Computed values

crystal & space group & theory & ⟨d⟩ from the S site to its 3 NNs [Å] \\
\hline
MoVPt2S8 & P2, No. 3 & r2SCAN+rVV10 & 2.406 \\